Computed values

BaLaMg4 (space group F-43m)
functional: r2SCAN
remark: metallic, and in good metals electrons carry most of the heat
electronic thermal conductivity by Wiedemann Franz at 300 K: 12 W/(m K)
bulk over shear modulus: 1.71
longitudinal sound speed: 3.96 km/s
transverse sound speed: 2.27 km/s
mean sound speed: 2.52 km/s
Debye temperature: 239 K
minimum lattice thermal conductivity: 0.48 W/(m K)

Nb5Pd2 (space group No. 139)
functional: PBEsol
lowest optical phonon at the zone centre (negative if imaginary): 64.12 cm⁻¹